Nb5Pd4Au (P4/mmm) | r2SCAN | reflection dip wavelength λ_dip 440 nm | reflectivity at the dip 49 %